First-principles data

Task: estimate the HSE06 fit to orders, Monte Carlo result for LiCuO2 (Fd-3m, no. 227) (transition: Curie).
Answer: Curie temperature from HSE06 energy mapping 284 K